According to r2SCAN, GaRh<sub>5</sub>Zr<sub>2</sub> (Pbam) has an electronic DOS at the Fermi energy of 0.55 per eV per atom.
According to r2SCAN, HfIn<sub>2</sub>Pd<sub>4</sub>Zr (P-6m2) has an electronic DOS at the Fermi energy of 0.58 per eV per atom.
At the r2SCAN level, Ga<sub>12</sub>Rh<sub>6</sub>Sr (R-3m) shows an electronic DOS at the Fermi energy of 0.26 per eV per atom.
According to r2SCAN, Pd<sub>6</sub>SnY<sub>2</sub> (P-3m1) has an electronic DOS at the Fermi energy of 0.42 per eV per atom.
According to r²SCAN+rVV10, half-Heusler LaPtBi (F-43m) has an electronic DOS at the Fermi energy of 0.005 per eV per atom.
According to r2SCAN, InPd<sub>14</sub>Sb (P4/mmm) has an electronic DOS at the Fermi energy of 0.88 per eV per atom.
According to r2SCAN, CSb<sub>2</sub>ScY<sub>3</sub> (Immm) has an electronic DOS at the Fermi energy of 0.57 per eV per atom.
At the r²SCAN+rVV10 level, NbPdSe<sub>5</sub> (Cmcm) shows an electronic DOS at the Fermi energy of 0.21 per eV per atom.
At the r2SCAN level, ytterbium ruthenate pyrochlore shows an electronic DOS at the Fermi energy of 0.86 per eV per atom.
According to r2SCAN, CrFe<sub>2</sub> (P-3m1) has an electronic DOS at the Fermi energy of 0.81 per eV per atom.
At the r2SCAN level, PaPt<sub>5</sub> (F-43m) shows an electronic DOS at the Fermi energy of 0.38 per eV per atom.
According to r2SCAN, CuPZr (P-6m2) has an electronic DOS at the Fermi energy of 0.11 per eV per atom.
At the r2SCAN level, B<sub>7</sub>FeSc<sub>3</sub> (Cmcm) shows an electronic DOS at the Fermi energy of 0.24 per eV per atom.
According to r2SCAN, CuRu<sub>3</sub>Ti<sub>4</sub> (Pmmm) has an electronic DOS at the Fermi energy of 0.62 per eV per atom.
According to r2SCAN, AsBi<sub>3</sub>Ni<sub>18</sub>S<sub>16</sub> (I4/mmm) has an electronic DOS at the Fermi energy of 0.26 per eV per atom.
At the r2SCAN level, Cr4SnGeC2 (P-6m2) shows an electronic DOS at the Fermi energy of 0.49 per eV per atom.
According to r2SCAN, In<sub>3</sub>Mg<sub>2</sub>Sr<sub>3</sub> (Cmcm) has an electronic DOS at the Fermi energy of 0.69 per eV per atom.
According to r2SCAN, BaIn<sub>4</sub> (P-1) has an electronic DOS at the Fermi energy of 0.29 per eV per atom.
At the r2SCAN level, BNiPd (P2<sub>1</sub>/m) shows an electronic DOS at the Fermi energy of 0.45 per eV per atom.
According to r2SCAN, Ca2Sc2Sn2O (I4/mmm) has an electronic DOS at the Fermi energy of 0.10 per eV per atom.
According to r2SCAN, Sc2Zr4Ti (R3m) has an electronic DOS at the Fermi energy of 1.03 per eV per atom.
At the r2SCAN level, C15 Ni<sub>2</sub>Sc shows an electronic DOS at the Fermi energy of 0.63 per eV per atom.
At the r2SCAN level, BCoTi (P-62m) shows an electronic DOS at the Fermi energy of 0.27 per eV per atom.
According to r2SCAN, Y2IrCu2 (C2/c) has an electronic DOS at the Fermi energy of 0.48 per eV per atom.